Calculated properties

Compound  Symmetry  System  Method  Result
Ag₄BrClI₂  I4mm, #107  2D sheet, 1-layer slab  MACE-MPA-0+D3(BJ) (machine-learned potential)  cleavage energy 0.3 J m⁻²
RhBO₃  R-3c, #167  temperature: 300  r²SCAN  largest principal value of the r2SCAN BTE lattice thermal conductivity tensor at room temperature 65.62 W/m·K; lattice contribution to the thermal conductivity along the least conducting axis at room temperature, calculated by solving the BTE with the r²SCAN functional 58.19 W/m·K; κL,max/κL,min at room temperature (r2SCAN, BTE) 1.13; isotropic average of the lattice thermal conductivity tensor at room temperature without isotopic disorder (phonon Boltzmann equation, r2SCAN meta-GGA) 63.45 W/m·K; ⟨Γ/ω⟩ (phonon BTE, r2SCAN, 300 K) 0.6 %; fractional contribution of intermode tunnelling to κph at room temperature from the phonon Boltzmann equation in r2SCAN 1 %